Formula; Space group; Case; Functional; Remark; Result; experiment
Sr21In8Pb7; Fm-3m; (100) surface, ending in half a plane of Sr over Sr5Pb5; DFT-r2SCAN; -; E_vac − E_F 2.42 eV; -
Pd2ScF8; C2/m; -; DFT-HSE06; -; highest Pd on-site moment magnitude within atom-centered spheres 0.31 μB; -
Li5TlO4; P42/nmc; interstitial H, in the growth that favours it most; r2SCAN with HSE06 band edges; further charges may be stable; defect formation energy at mid-gap 0.14 eV; -
NiAl4; R-3m; -; rev-vdW-DF2; -; electronic density of states near the Fermi level (within about 0.2 eV) 0.429 states/eV per atom; -
MnNiSb2; P-3m1; -; DFT-r2SCAN; -; "ε″ (interband, 3 eV) 13; ε″ (interband, 5 eV) 8.5"; -
CH7ClCuN2O6; Pnma; -; r2SCAN+U+rVV10; -; "V_zz at the N nucleus -4.47 ×10²¹ V/m²; nitrogen electric field gradient (EFG) asymmetry parameter 0.05; abs(C_Q) for N 2.21 MHz; frequency of the uppermost N NQR line 1.68 MHz; V_zz at the Cl nucleus 0.44 ×10²¹ V/m²; chlorine electric field gradient (EFG) asymmetry parameter 0.96"; -
Y2S3 (yttrium sesquisulfide); C2/c; -; r2SCAN+SOC; -; E_f -2.42 eV per atom; Y2S3 (P21/m): formation enthalpy -1180 kJ/mol (298 K)
Cu4Zn3Ga; Im-3m; -; DFT-r2SCAN; -; net magnetic moment μ 0.00 μB/atom; -